Calculated properties

With r2SCAN, we obtain for a random substitutional alloy of TaVGaC in No. 194 an E_f of -0.56 eV atom⁻¹. Calculations on Ge44As20Te36 glass (at.%) with r2SCAN+rVV10 (remark: a learned potential made the glass) yield an isochoric specific heat capacity from harmonic phonons at 500 K of 0.265 kJ/(kg K) and an isochoric specific heat capacity from harmonic phonons at 600 K of 0.266 kJ/(kg K). Calculations on AgN2Zr4 in No. 63 with r2SCAN yield a ρλ along the worst axis of 33.3 ×10⁻¹⁶ Ω m². Calculations on Ag8CaCu4 in No. 139 with r2SCAN yield a 3d-projected local density of states at the Fermi level per eV per calcium atom of 0.32, a 3d-projected local density of states at the Fermi level per eV per copper atom of 0.094 and a 4d-projected local density of states at the Fermi level per eV per silver atom of 0.038.